Computed values

formula; symmetry; functional; result
rhombohedral CaPbS2; #166; MACE-MPA-0 (machine-learned potential); "unit cell volume (hexagonal axes) 304.2 Å³; number of formula units Z 3"
trigonal Al2GaAs3; #156; PBEsol; "unit cell volume 137.2 Å³; number of atoms in the cell 6"
tetragonal GaFeMnW; #93; r2SCAN; unit-cell volume (Z = 4) 200.1 Å³
tetragonal ZnMn2Ni; #123; PBEsol; "cell volume 49.12 Å³; number of formula units Z 1; volume per atom 12.28 Å³"